First-principles data

## monoclinic PbCu16Cd8Si8Te7S24 [Cm]
r2SCANh results
magnetic moment: 0.00 μB/formula unit

## C15 LaNi2 [Fd-3m]
r2SCAN meta-GGA results
magnetic moment: 0.00 μB per formula unit